Simulation summary

Crystal; Space group; Functional; Result
DyCo5P3; Pnma, No. 62; r²SCAN; total magnetic moment without the 4f contribution 0.00 μB per formula unit
Ho5Rh3; P6_3/mcm, No. 193; r²SCAN; "total magnetic moment without the 4f contribution 0.57 μB per formula unit; magnetisation excluding the 4f contribution 0.037 T; percent spin polarization at the Fermi level excluding 4f moments 10"
ErFe4B; P6/mmm, No. 191; r²SCAN; "total magnetic moment without the 4f contribution 8.38 μB per formula unit; magnetisation excluding the 4f contribution 1.26 T; percent spin polarization at the Fermi level excluding 4f moments -9"